Calculated properties

| Compound | Symmetry | Case | Functional | (−/2−) defect level above the top of the valence band [eV] | (−/2−) defect level below the bottom of the conduction band [eV] |
|---|---|---|---|---|---|
| CaTe2O5 | P21/c | interstitial tellurium | HSE06 | 3.14 | 1.57 |